Task: estimate the HSE06 result for CsPbTeF in P$\bar{6}$m2.
Answer: calculated least direct gap 1.80 eV